First-principles data

formula, space group, functional, spin polarization of the current (negative for minority spin) [%], smallest principal plasma frequency [eV], "maximum directional plasma frequency ωp,max [eV]", resistivity–MFP product [10⁻¹⁶ Ω m²], ρ0λ along the optimal transport axis [10⁻¹⁶ Ω m²], highest ρλ among the transport axes [10⁻¹⁶ Ω m²]
LiTi3S4, P-3m1, r²SCAN, 0.00, 1.22, 2.26, 28.0, 21.9, 62.1
SiB2, P6/mmm, r²SCAN, 0.00, 11.68, 13.11, 6.0, 4.9, 6.7